Calculated properties

Task: estimate the DFT (r2SCAN) result for Ag3NbO4 (No. 15).
Answer: compression modulus 59 GPa